Computed values

Q: What does DFT-r2SCAN give for Ni₃Te₂ [#72]?
A: The unit cell volume is 329.6 Å³ and the number of atoms in the cell is 20.

Task: estimate the DFT-PBE result for Sr2Pt3O8 [R-3m].
Answer: unit cell volume (hexagonal axes, 39 atoms) 572.5 Å³

Q: What does r2SCAN+SOC give for Ru₂YGeSi [#107]?
A: The unit cell volume is 170.7 Å³ and the number of formula units Z is 2.

Task: estimate the DFT-r2SCAN result for BaMg2PAs [P3m1].
Answer: unit cell volume (Z = 1) 130.0 Å³

Q: What does PET-MAD-S 1.6 (machine-learned potential) give for Y2AuCuSi2 [P-6m2]?
A: The unit cell volume is 118.4 Å³ and the number of atoms in the cell is 6.

Q: What does DFT-r2SCAN give for AlGaN₂ [#12]?
A: The unit cell volume is 211.7 Å³ and the number of formula units Z is 6.

Task: estimate the HSEsol result for WPbBa₂O₆ [#148].
Answer: unit cell volume (hexagonal axes, 30 atoms) 469.5 Å³ and volume per atom 15.65 Å³

Task: estimate the DFT-r2SCAN result for AlZn₂O₂N [#36].
Answer: unit cell volume 270.2 Å³ and number of formula units Z 4

Task: estimate the DFT-PBE result for AuPrGe [#186].
Answer: unit cell volume (Z = 2) 140.3 Å³

Q: What does MACE-MPA-0 (machine-learned potential) give for BaNd2O4 [Cmcm]?
A: The unit cell volume (Z = 4) is 503.0 Å³.

Q: What does PBE+U give for CoNa₂O₂F [#164]?
A: The unit cell volume (12 atoms) is 124.2 Å³.

Q: What does DFT-r2SCAN give for trithorium tetranitride [#166]?
A: The unit cell volume (hexagonal axes, 21 atoms) is 357.2 Å³ and the volume per atom is 17.01 Å³.